DFT results

Calculations on Mg2Ge3O8 (P4332) with G0W0 with the Bethe-Salpeter equation (from r2SCAN) yield a calculated G0W0+BSE optical gap of 5.99 eV, a lowest G₀W₀-BSE excitation energy at Q = 0 of 6.02 eV and a calculated binding energy of the exciton associated with the optical gap of 0.46 eV. With G0W0 with the Bethe-Salpeter equation (from r2SCAN), we obtain for CaWO4 (I41/a) a calculated G0W0+BSE optical gap of 5.06 eV, a lowest G₀W₀-BSE excitation energy at Q = 0 of 5.06 eV and a calculated binding energy of the exciton associated with the optical gap of 1.51 eV.